Simulation summary

MACE-MPA-0 (machine-learned potential) gives monoclinic CoNi3Si8 (C2/m) a volume of the conventional unit cell of 318.6 Å³ and a number of formula units Z of 2.
r²SCAN predicts that tetragonal Ba2CaMgPb2 (P-4m2) has a volume of the conventional unit cell (6 atoms) of 221.0 Å³.
Stillinger-Weber (force field) gives orthorhombic CdHgTe2 (Pmn21) a volume of the conventional unit cell (8 atoms) of 270.7 Å³ and a volume per atom of 33.84 Å³.
r²SCAN gives Re6Co6As (R-3m) a volume of the conventional unit cell (hexagonal axes, Z = 3) of 484.4 Å³.
r²SCAN+rVV10 gives trigonal Ni2SiTe4 (P3m1) a volume of the conventional unit cell of 169.1 Å³ and a number of formula units Z of 1.
MACE-MPA-0 (machine-learned potential) predicts that orthorhombic AgHfInS3 (Cmcm) has a volume of the conventional unit cell (Z = 4) of 569.8 Å³.
r²SCAN predicts that tetragonal B6Be13C2Si3 (P-4m2) has a volume of the conventional unit cell (Z = 1) of 194.4 Å³.
HSE predicts that Si2CN4 (Aea2) has a volume of the conventional unit cell of 370.4 Å³ and a number of atoms in the cell of 28.
rev-vdW-DF2 predicts that La4Al3Ga (C2/m) has a volume of the conventional unit cell (16 atoms) of 423.9 Å³.
PET-MAD-S 1.6+D3(BJ) (machine-learned potential) gives PdO2 (P-3m1) a volume of the conventional unit cell (3 atoms) of 33.38 Å³.
PBE+D3 gives MnGeAs2 (I-42d) a volume of the conventional unit cell of 360.8 Å³ and a number of atoms in the cell of 16.
r²SCAN+D3(BJ) predicts that triclinic Cl3Ga (P-1) (remark: doubtful) has a volume of the conventional unit cell (8 atoms) of 231.5 Å³.
r²SCAN+SOC predicts that WPd3 (P63/mmc) has a volume of the conventional unit cell of 119.0 Å³, a number of formula units Z of 2 and a volume per atom of 14.87 Å³.
GGA-PBE predicts that monoclinic CdO6Zn5 (Cm) has a volume of the conventional unit cell (24 atoms) of 312.2 Å³.
r²SCAN gives orthorhombic BiCs3S4 (Pnma) a volume of the conventional unit cell of 1226 Å³ and a number of atoms in the cell of 32.
r²SCAN gives Mg3ZnMo4O16 (C2) a volume of the conventional unit cell (48 atoms) of 522.2 Å³ and a volume per atom of 10.88 Å³.
GGA-PBEsol gives cubic Cs2F6NaRh (Fm-3m) a volume of the conventional unit cell of 656.6 Å³ and a number of formula units Z of 4.
r²SCAN gives cubic B6Fe21Ti2 (Fm-3m) a volume of the conventional unit cell of 1230 Å³ and a number of atoms in the cell of 116.
MS1 predicts that orthorhombic ClKO2 (Cmcm) has a volume of the conventional unit cell (Z = 4) of 301.1 Å³.
SevenNet-0 (machine-learned potential) predicts that cubic MgPd2Zr (Fm-3m) has a volume of the conventional unit cell of 284.3 Å³ and a number of formula units Z of 4.
r²SCAN predicts that hexagonal NiRhSi (P-62m) has a volume of the conventional unit cell (9 atoms) of 107.8 Å³.
rev-vdW-DF2 gives monoclinic AsCF7O (P21/c) a volume of the conventional unit cell (40 atoms) of 562.4 Å³.
MACE-MPA-0 (a learned potential that was trained on PBE), at its own relaxed structure and not DFT's predicts that monoclinic Cl3Ta (C2/m) has a volume of the conventional unit cell (Z = 4) of 386.4 Å³.
GGA-PBE predicts that trigonal Hf2N6TaZr3 (P3m1) has a volume of the conventional unit cell (Z = 1) of 140.7 Å³.